Computed values

When Li6Ru2O7 (No. 2) is calculated with r2SCAN + spin-orbit coupling, the magnetization due to electron spin is 0.34 T.

When LiAgPuCl6 (No. 163) is calculated with r2SCAN+U, the principal component of the electric field gradient at the lithium site is -0.015 ×10²¹ V/m², the EFG asymmetry parameter η at the Li site is 0.57, the Li NQCC (absolute value) is 0.015 MHz, the highest Li NQR frequency is 0.008 MHz, the principal component of the electric field gradient at the silver site is -0.59 ×10²¹ V/m² and the EFG asymmetry parameter η at the Ag site is 0.23.

When F incorporated on the Se sublattice in Ag2CdGeTe2Se2 (No. 5) is calculated with DFT-HSE06 (remark: further charges may be stable), the trap level Et − Ev (1+/1-) is 0.77 eV and the trap depth Ec − Et (1+/1-) is 0.03 eV.

We ran r2SCAN+rVV10 on Ba2BiSnTe5 (No. 36) and found that its atomic volume is 37 Å^3/atom.

We ran DFT-r2SCAN on La2Pd5Al3 (No. 72) and found that its imaginary dielectric function ε2 (interband only) at 3 eV is 9.4 and its imaginary dielectric function ε2 (interband only) at 5 eV is 6.2.

We ran DFT-r2SCAN on type III KGdP4O12 and found that its K 3p orbital occupancy per atom is 6.0, its normalized first moment of the occupied K 3p projected density of states about the VBM is -10.76 eV, its Gd 5d orbital occupancy per atom is 1.1, its normalized first moment of the occupied Gd 5d projected density of states about the VBM is -3.66 eV, its Gd 4f orbital occupancy per atom is 7.0 and its normalized first moment of the occupied Gd 4f projected density of states about the VBM is -2.10 eV.

When electrons in 2H-SiC (P63mc) is calculated with PBEsol on HSE06 bands, the m*_DOS (all valleys, 300 K) is 0.56 m_0, the effective density of states N_eff at 300 K is 1.0 ×10¹⁹ per cm³, the modelled thermoelectric power at 1 × 10¹⁸ carriers/cm³ and 300 K is -370 μV/K, the modeled maximum power factor at 300 K is 79 μW/(cm K²), the ε∞ is 6.40 and the low-frequency dielectric constant ε(0) is 9.9.

When M'-erbium tantalate (calculated at 600 K) is calculated with DFT-r2SCAN, the lattice component of thermal conductivity (κl) is 3.4 W/(m K), the lattice thermal conductivity κl in the absence of isotopic disorder is 3.4 W/(m K), the κph with boundary scattering for 100 nm grains is 2.9 W/(m K), the lattice contribution to the thermal diffusivity is 1.1 mm²/s, the volumetric specific heat at constant volume is 3.19 MJ/(m³ K) and the heat-capacity-weighted relative anharmonic linewidth (% of phonon frequency) is 4.4.